Calculated properties

Compound  Symmetry  Functional  Remark  Result
CdSnSTe  P4/mmm  r2SCAN  -  conventional cell volume 106.0 Å³; number of formula units Z 1; volume per atom 26.51 Å³
Ge2KRh2  I4/mmm  r2SCAN  -  conventional cell volume (10 atoms) 201.9 Å³; volume per atom 20.19 Å³
ordered Na0.5Li0.5O  P-6m2  BEEF-vdW  -  conventional cell volume 45.96 Å³; number of atoms in the cell 4
TiC2N6H12F6  C2/m  r2SCAN+rVV10  -  conventional cell volume (54 atoms) 503.3 Å³; volume per atom 9.320 Å³
YC  Fm-3m  optB88-vdW  -  conventional cell volume (Z = 4) 130.9 Å³; volume per atom 16.36 Å³
Ga2O7Si2  P21/c  r2SCAN  -  conventional cell volume 241.3 Å³; number of atoms in the cell 22
beta-germanium nitride  -  PET-MAD-S 1.6+D3(BJ) (machine-learned potential)  -  conventional cell volume 171.1 Å³; number of formula units Z 2; volume per atom 12.22 Å³
B4La2Rh5  Fmmm  r2SCAN  -  conventional cell volume (Z = 4) 627.4 Å³; volume per atom 14.26 Å³
AlP2Tl  R3m  MACE-MPA-0 (machine-learned potential)  -  conventional cell volume (hexagonal axes, 12 atoms) 287.4 Å³; volume per atom 23.95 Å³
KCu2TeCl8  P-1  r2SCAN+U+rVV10  -  conventional cell volume 314.5 Å³; number of atoms in the cell 12; volume per atom 26.21 Å³
Al5Ni4Pt  P4/m  EAM (force field)  doubtful: it relaxed to a cell whose proportions differ from the given one's by over 8%  conventional cell volume 137.2 Å³; number of formula units Z 1
CuILuN  P3m1  PBE  -  conventional cell volume 83.10 Å³; number of atoms in the cell 4